Calculated properties

intermetallic Y4Rh7Bi6 in Im-3m, no. 229
functional: r²SCAN
mean Bader charge on yttrium atoms: 1.72 e
mean Bader charge on rhodium atoms: -0.77 e
mean Bader charge on bismuth atoms: -0.25 e

neodymium protactinium carbide NdPaC2 in R-3m, no. 166
functional: HSE06
mean atomic volume: 17.7 Å3/atom

LaAl0.25Sc0.75O3/Sr0.5Pb0.5HfO3 heterojunction, strained to Sr0.5Pb0.5HfO3 (001)
functional: a dielectric-dependent hybrid+SOC
valence band lineup (LaAl0.25Sc0.75O3 measured from Sr0.5Pb0.5HfO3): -0.703 eV
theoretical Eg(LaAl0.25Sc0.75O3): 6.168 eV
theoretical Eg(Sr0.5Pb0.5HfO3): 4.271 eV

EuY2Se3 in P-3m1
functional: r²SCAN+rVV10
magnetisation μ0M: 0.55 T
spin polarization P at the Fermi energy: 7 %

molybdenum vanadium carbide Mo2VC2 in R-3m, no. 166
functional: PBEsol
incompressibility: 300 GPa

C2H12B2N2 in P21/c, no. 14
functional: r²SCAN+rVV10
mean Bader charge on carbon atoms: -0.27 e
mean Bader charge on hydrogen atoms: -0.07 e
mean Bader charge on boron atoms: 1.97 e
mean Bader charge on nitrogen atoms: -1.28 e

Ti5Si3 (pentatitanium trisilicide) in P63/mcm, no. 193
functional: r²SCAN
electrical resistivity along the a axis at 300 K: 63 μΩ cm
c-axis resistivity at 300 K: 30 μΩ cm
experiment: resistivity = 54.9 μΩ cm, resistivity = 50 μΩ cm (D8_8)

TlPtH2Cl8 in C2/m, no. 12
functional: HSE06
theoretical electronic band gap: 0.82 eV

Cd3Ga3Sb3Se2S in Cm, no. 8
functional: HSE06
theoretical electronic band gap: 0.91 eV

V2Sn3SSe9 in P3m1
functional: r²SCAN+rVV10
magnetization M: 0.14 μB/atom

potassium calcium iron chloride KCaFeCl5 in C2/c, no. 15
functional: HSE06
theoretical electronic band gap: 3.74 eV

manganese ruthenium bromide MnRuBr6 in C2/m, no. 12, -0.8% (010) biaxial strain
functional: r²SCAN+rVV10
average DOS within approximately ±0.2 eV of the Fermi level: 0.353 states/eV per atom
DOS spin polarization near EF: -12.25 %
largest on-site spin moment: 4.396 Bohr magnetons
E_strained − E_unstrained: 0.861 meV/atom
mean in-plane stress σ∥ (positive = tensile): -0.546 GPa